Calculated properties

We ran r2SCAN meta-GGA on monoclinic FeCo<sub>4</sub>Al [C2/m] and found that its conventional cell volume (12 atoms) is 136.7 Å³.

We ran vdW-DF-cx on 2H-SnS<sub>2</sub> and found that its cell volume V is 68.11 Å³ and its number of formula units Z is 1.

We ran PET-MAD (a learned potential that was trained on r2SCAN), at its own relaxed structure and not DFT's on cubic HgF<sub>2</sub> [Fm-3m] and found that its unit cell volume is 170.9 Å³, its number of formula units Z is 4 and its volume per atom is 14.24 Å³.

We ran r2SCAN meta-GGA on tetragonal KCl<sub>3</sub> [P4/mmm] and found that its unit cell volume (4 atoms) is 148.1 Å³.

We ran DFT (PBEsol) on Ge3Si [P-4m2] and found that its volume of the conventional unit cell (8 atoms) is 177.5 Å³.

When ilmenite-type MgGeO3 [R-3] is calculated with PBE+U, the volume of the unit cell (hexagonal axes, Z = 6) is 309.7 Å³.

We ran DFT (PBE) on Na2SbNbO6 [R-3] and found that its unit-cell volume (hexagonal axes, 30 atoms) is 361.6 Å³.

We ran DFT (PBEsol) on trigonal Ag<sub>9</sub>Au<sub>5</sub> [P3m1] and found that its unit cell volume is 234.6 Å³ and its number of atoms in the cell is 14.